Formula  Space group  System  Functional  Result
Gd2Mo4O15  P-1  -  HSE06  computed lowest direct bandgap 3.84 eV
WSe3  Im-3, No. 204  -  GFN1-xTB (tight binding)  softest optical mode frequency at q = 0 (negative if unstable) 102.4 cm-1
Ti2Si  I4/mcm, No. 140  keeping the Ti2Ge lattice  SCAN  DOS within ~0.2 eV of EF 0.518 states/eV per atom
CsAsSTe  R3m, No. 160  -  LDA  isotropic shear modulus μ (Hill approximation) 21.97 GPa; isotropic Young's modulus in the Voigt–Reuss–Hill (VRH) scheme 56.09 GPa; elastic stiffness c11 69.12 GPa; elastic stiffness c12 23.38 GPa; elastic stiffness c13 27.54 GPa